## RuSnBa2O6 [P4/mmm]
DFT (PBE) results
remark: doubtful; another spin order may be lower
net moment per formula unit: 1.90 μB